At the r2SCAN+SOC level, Cu4Hg2SiGeS8 in Pm (+0.5% uniaxial strain along [100]) shows a calculated smallest direct gap of 0.545 eV.